Computed values

Within r2SCAN+U, Mg2VO3 in Immm (at 600 K) is found to have a phonon thermal conductivity along the a axis of 17 W/m·K, a lattice thermal conductivity κ_l in the b direction of 15 W/m·K and a LTC along the c-axis of 14 W/m·K.
Within r2SCAN+rVV10, BaSrMgSbAs in Cmc21 (at 600 K) is found to have a cubic anharmonic force as a percentage of the harmonic force at classical thermal displacements of 26, a percentage share of four-phonon interactions in the scattering of heat-conducting phonons of 10 and a percentage contribution of tunneling to thermal conductivity of 12.
Ca2B2O5 in P-1 was studied in r2SCAN shifted to the HSE06 gap, where its long-wavelength limit of the optical refractive index n_∞ equals 1.64, its electronic part of the relative permittivity (ε_el) equals 2.68, its optical constant n at 589 nm equals 1.65, its long-wavelength Δn equals 0.081, its double refraction for 589 nm light equals 0.084 and its reciprocal dispersive power equals 66.
Within r2SCAN meta-GGA, MnFe2 in Cmcm is found to have a net magnetization of 2.78 T and a spin polarization at E_F of -52 %.
VIrPd in P6_3/mmc was studied in DFT (PBEsol), where its lowest zone-center optical phonon frequency (negative if imaginary) equals 60.71 cm⁻¹.
Ba3ZnRu2O9 in P6_3/mmc was studied in r2SCAN meta-GGA, where its net spin moment equals 0.00 μ_B/atom.
Within r2SCAN meta-GGA, LuPtIn in P-62m is found to have a partial DOS of Lu 5d states at E_F per eV and Lu atom of 0.87, a partial DOS of Lu 4f states at E_F per eV and Lu atom of 0.004, a partial DOS of Pt 5d states at E_F per eV and Pt atom of 0.22, a partial DOS of In 5s states at E_F per eV and In atom of 0.023 and a partial DOS of In 5p states at E_F per eV and In atom of 0.70.
Al on the Si site in SiSe2 (silicon(IV) selenide) in P2_1/c (site 4e at 0.16 0.15 0.28, in the growth that favours it most) was studied in r2SCAN+rVV10 with HSE06 band edges (remark: further charges may be stable), where its formation energy at the VBM for charge state +1 equals 1.34 eV, its formation energy at the VBM for charge state 0 equals 0.69 eV and its formation energy at the VBM for charge state -1 equals 1.53 eV.
Cd3InGa2As3S3 in Pmm2 was studied in r2SCAN meta-GGA, where its formation energy per atom equals -0.59 eV per atom.
La2Cr2Si2N in C2/m was studied in r2SCAN meta-GGA, where its largest sphere-integrated spin magnetic moment equals 2.40 Bohr magnetons.
1T-tantalum(IV) selenide (+1.6% uniaxial strain along [11-20]) was studied in HSE06+D3(BJ), where its lowest zone-center optical phonon frequency (negative if imaginary) equals 160.2 cm⁻¹.
Within r2SCAN+U, Li3CrV4O8 in C2/m is found to have a m_h at 21° to the (001) plane normal of 0.57 m₀, a m_h* along b of 1.4 m₀ and a [10−1] hole mass of 4.7 m₀.
Ag2HgGeSe4 in I-42m was studied in r2SCAN+rVV10, where its color coordinate L* equals 60, its CIE a* equals -1, its CIELAB b* equals 6 and its metric chroma C*_ab equals 6.
Within r2SCAN meta-GGA, ZnScGaO4 in R3m is found to have a largest ω_LO among the polar modes of 696 cm⁻¹.
RbWAsO6 in P312 was studied in r2SCAN meta-GGA, where its formation energy per atom equals -1.89 eV per atom.
LaIrH6 in R-3m was studied in HSE06 hybrid DFT, where its computed band gap E_g equals 3.31 eV.